DFT results

With r²SCAN+U+rVV10, we obtain for RbPbVCl₆ (No. 149) an E_above_hull of 66 meV atom⁻¹, a mass density of 3.27 g/cm3 and a heat of formation with spin-orbit effects included of -1.563 eV atom⁻¹.
With r²SCAN+rVV10, we obtain for AcCl₃ (No. 176) an E_above_hull of 0.0 meV atom⁻¹, a cohesive energy per atom of 4.91 eV atom⁻¹, a mass density of 4.84 g/cm3 and a heat of formation with spin-orbit effects included of -2.956 eV atom⁻¹. As measured, it has a density of 4.81 g/cm³.
Calculations on ordered Cs₀.₂₅Li₀.₇₅SnBr₃ (No. 204) with r²SCAN+rVV10 yield an E_above_hull of 75 meV atom⁻¹, a cohesive energy per atom of 3.03 eV atom⁻¹, a mass density of 4.13 g/cm3 and a heat of formation with spin-orbit effects included of -1.160 eV atom⁻¹.
Calculations on TlSn₂MoF₈ (No. 2) with r²SCAN+U yield an E_above_hull of 27 meV atom⁻¹, a mass density of 5.60 g/cm3 and a heat of formation with spin-orbit effects included of -2.428 eV atom⁻¹.
Calculations on Mg₃₀CrSnO₃₂ (No. 123) with r²SCAN+U yield an E_above_hull of 87 meV atom⁻¹, a mass density of 3.81 g/cm3 and a heat of formation with spin-orbit effects included of -2.888 eV atom⁻¹.
Calculations on Cs3RhF7 (P4/mbm) with r2SCAN yield an E_above_hull of 0.0 meV atom⁻¹, a cohesive energy per atom of 3.79 eV atom⁻¹ and a mass density of 4.71 g/cm3.
With r2SCAN, we obtain for NaBa₂TcN₄ (No. 59) an E_above_hull of 0.0 meV atom⁻¹, a cohesive energy per atom of 4.60 eV atom⁻¹ and a mass density of 4.98 g/cm3.
With r2SCAN, we obtain for KCu₇CdO₂(SeO₃)₂Cl₉ (No. 12) an E_above_hull of 11 meV atom⁻¹, a cohesive energy per atom of 3.40 eV atom⁻¹ and a mass density of 3.83 g/cm3.
Calculations on HgZnS2 (Pmn21) with r2SCAN yield an E_above_hull of 31 meV atom⁻¹, a cohesive energy per atom of 2.54 eV atom⁻¹, a mass density of 6.09 g/cm3 and a heat of formation with spin-orbit effects included of -0.588 eV atom⁻¹.
Calculations on C5H4Br2S4 (P21/c) with r²SCAN+rVV10 yield an E_above_hull of 208 meV atom⁻¹, a cohesive energy per atom of 4.12 eV atom⁻¹ and a mass density of 2.38 g/cm3.
With r2SCAN, we obtain for Pr3BiO6 (R-3) (remark: 4f levels left out) an E_above_hull of 55 meV atom⁻¹, a mass density of 6.83 g/cm3 and a heat of formation with spin-orbit effects included of -2.910 eV atom⁻¹.
With r²SCAN+U, we obtain for AgFeZr₂F₁₁ (No. 12) an E_above_hull of 43 meV atom⁻¹ and a mass density of 4.10 g/cm3.
Calculations on SrAg₂P₄O₁₂ (No. 125) with r2SCAN yield an E_above_hull of 0.0 meV atom⁻¹, a cohesive energy per atom of 5.10 eV atom⁻¹ and a mass density of 4.08 g/cm3.
With r²SCAN+U, we obtain for 6H-SrMnO₃ (No. 194) an E_above_hull of 7 meV atom⁻¹ and a mass density of 5.56 g/cm3.
Calculations on NaNbO₃ (No. 31) with r2SCAN yield an E_above_hull of 0.0 meV atom⁻¹, a cohesive energy per atom of 5.94 eV atom⁻¹ and a mass density of 4.60 g/cm3. Experimentally, NaNbO3 (lueshite, Pbcm) has a density of 4.44 g/cm³.
With r2SCAN, we obtain for CaYCuTeS₂ (No. 63) an E_above_hull of 65 meV atom⁻¹, a cohesive energy per atom of 4.73 eV atom⁻¹, a mass density of 4.34 g/cm3 and a heat of formation with spin-orbit effects included of -1.685 eV atom⁻¹.